Within r2SCAN meta-GGA, CoSbS (cobalt sulfoantimonide) in R3m (remark: the magnetic order is undecided) is found to have a total spin moment per formula unit of 0.00 μB.